ThAu2P2 (space group C2/m, monoclinic) by r2SCAN meta-GGA -> unit-cell volume 207.1 Å³, number of formula units Z 2
TiNbRu2 (space group Fm-3m) by r2SCAN+rVV10 -> unit-cell volume 239.8 Å³, number of atoms in the cell 16, volume per atom 14.99 Å³